1. TaGe in Immm: r²SCAN mean Bader charge (Ta) 0.92 e, mean Bader charge (Ge) -0.92 e
2. La2Y2O in P4/mmm: r²SCAN+rVV10 mean Bader charge (La) 0.42 e, mean Bader charge (Y) 0.33 e, mean Bader charge (O) -1.50 e
3. RaTe$_2$ in I4/mcm: r²SCAN+rVV10 mean Bader charge (Ra) 1.44 e, mean Bader charge (Te) -0.72 e
4. Ba$_2$OS in R$\bar{3}$m: r²SCAN+rVV10 mean Bader charge (Ba) 1.46 e, mean Bader charge (O) -1.49 e, mean Bader charge (S) -1.43 e
5. LiAgBr$_2$ in P3m1: r²SCAN+rVV10 mean Bader charge (Li) 0.90 e, mean Bader charge (Ag) 0.48 e, mean Bader charge (Br) -0.69 e
6. NaTi2(PO4)3 in R-3c: r²SCAN mean Bader charge (Na) 0.91 e, mean Bader charge (Ti) 2.48 e, mean Bader charge (P) 3.91 e, mean Bader charge (O) -1.47 e
7. TaCu$_2$Au$_3$ in P4/mmm: r²SCAN mean Bader charge (Ta) 1.17 e, mean Bader charge (Cu) 0.33 e, mean Bader charge (Au) -0.61 e
8. Fe$_3$Co$_4$Pt in P4/mmm: r²SCAN mean Bader charge (Fe) 0.36 e, mean Bader charge (Co) -0.02 e, mean Bader charge (Pt) -1.03 e
9. YSc$_2$Pt$_3$ in P4/mmm: r²SCAN mean Bader charge (Y) 1.73 e, mean Bader charge (Sc) 1.68 e, mean Bader charge (Pt) -1.70 e
10. Gd$_2$Al$_3$Ge$_4$ in Cmce: r²SCAN mean Bader charge (Gd) 1.49 e, mean Bader charge (Al) 1.47 e, mean Bader charge (Ge) -1.84 e
11. ZnSc$_2$VO$_6$ in P1: r²SCAN+U mean Bader charge (Zn) 1.34 e, mean Bader charge (Sc) 2.11 e, mean Bader charge (V) 2.19 e, mean Bader charge (O) -1.29 e
12. Cu$_2$AgGa$_2$ in Cmmm: r²SCAN mean Bader charge (Cu) -0.12 e, mean Bader charge (Ag) -0.12 e, mean Bader charge (Ga) 0.18 e
13. KNaZnS$_2$ in C2/c: r²SCAN+rVV10 mean Bader charge (K) 0.82 e, mean Bader charge (Na) 0.83 e, mean Bader charge (Zn) 0.91 e, mean Bader charge (S) -1.28 e
14. WFe$_2$Ni$_6$ in C2/m: r²SCAN mean Bader charge (W) 0.62 e, mean Bader charge (Fe) 0.30 e, mean Bader charge (Ni) -0.20 e
15. TlFe$_3$Te$_3$ in P2$_1$/m: r²SCAN mean Bader charge (Tl) 0.49 e, mean Bader charge (Fe) 0.38 e, mean Bader charge (Te) -0.54 e
16. C$_{22}$H$_{12}$S in P2$_1$: r²SCAN+rVV10 mean Bader charge (C) -0.03 e, mean Bader charge (H) 0.04 e, mean Bader charge (S) 0.20 e
17. Ni$_7$Pt$_5$ in Pmmm: r²SCAN mean Bader charge (Ni) 0.31 e, mean Bader charge (Pt) -0.43 e
18. Ca$_2$Al$_2$SiO$_7$ in P2$_1$: r²SCAN mean Bader charge (Ca) 1.65 e, mean Bader charge (Al) 2.56 e, mean Bader charge (Si) 3.31 e, mean Bader charge (O) -1.67 e
19. Na$_5$TbMo$_4$O$_{16}$ in I4$_1$/a: r²SCAN mean Bader charge (Na) 0.90 e, mean Bader charge (Tb) 2.30 e, mean Bader charge (Mo) 2.73 e, mean Bader charge (O) -1.11 e
20. Al$_7$BN$_8$ in Cm: r²SCAN mean Bader charge (Al) 2.49 e, mean Bader charge (B) 2.16 e, mean Bader charge (N) -2.44 e
21. HgGeI4 in C2/m: r²SCAN+rVV10 mean Bader charge (Hg) 0.52 e, mean Bader charge (Ge) 0.75 e, mean Bader charge (I) -0.32 e
22. BaRu$_2$Ge$_2$B in P4/mmm: r²SCAN mean Bader charge (Ba) 1.28 e, mean Bader charge (Ru) -0.33 e, mean Bader charge (Ge) -0.21 e, mean Bader charge (B) -0.20 e
23. Ti$_2$W in I4/mmm: r²SCAN mean Bader charge (Ti) 0.93 e, mean Bader charge (W) -1.87 e
24. La$_2$PtGa$_2$ in C2/m: r²SCAN mean Bader charge (La) 1.46 e, mean Bader charge (Pt) -1.54 e, mean Bader charge (Ga) -0.69 e